Calculated properties

Crystal	Space group	Theory	Result
Sr2CrPt3As4	P-4m2	r²SCAN	elastic constant C11 149 GPa; elastic constant C12 64.0 GPa; elastic constant C13 81.1 GPa; elastic constant C33 160 GPa; elastic constant C44 44.4 GPa; elastic constant C66 32.8 GPa
GaPt6Ni2	C2/m	r²SCAN	elastic constant C46 11.1 GPa
C12H8O10P2W2	P-1	r2SCAN+rVV10	elastic constant C45 -2.1 GPa; elastic constant C46 2.1 GPa; elastic constant C56 -0.4 GPa
AgBaP3O9	P2_12_12_1	r²SCAN	elastic constant C11 46.7 GPa; elastic constant C12 33.7 GPa; elastic constant C13 30.7 GPa; elastic constant C22 66.4 GPa; elastic constant C23 26.3 GPa; elastic constant C33 75.7 GPa
RhRuTaO6	P42nm	r²SCAN	elastic constant C11 312 GPa; elastic constant C12 238 GPa; elastic constant C13 208 GPa; elastic constant C33 401 GPa; elastic constant C44 108 GPa; elastic constant C66 239 GPa
Au2PtBa2	C2/m	r²SCAN	elastic constant C46 1.1 GPa
Mn21Cr2C6	P1	r²SCAN	elastic constant C45 3.2 GPa; elastic constant C46 1.4 GPa; elastic constant C56 6.6 GPa
rosiaite-type strontium metaantimonate	-	r²SCAN	elastic constant C11 240 GPa; elastic constant C12 111 GPa; elastic constant C13 53.3 GPa; elastic constant C33 107 GPa; elastic constant C44 41.8 GPa; elastic constant C15 15.5 GPa
La6PS5	C2/m	r2SCAN+rVV10	elastic constant C46 29.6 GPa
TiCe3Sb5	P6_3/mcm	r2SCAN+rVV10	elastic constant C11 119 GPa; elastic constant C12 44.9 GPa; elastic constant C13 33.1 GPa; elastic constant C33 124 GPa; elastic constant C44 37.9 GPa
C10H6I2	Cc	r2SCAN+rVV10	elastic constant C11 18.6 GPa; elastic constant C12 6.0 GPa; elastic constant C13 10.5 GPa; elastic constant C22 16.8 GPa; elastic constant C23 11.3 GPa; elastic constant C33 12.5 GPa
CuPt2Co	P4/mmm	r²SCAN	elastic constant C11 404 GPa; elastic constant C12 113 GPa; elastic constant C13 175 GPa; elastic constant C33 279 GPa; elastic constant C44 111 GPa; elastic constant C66 55.0 GPa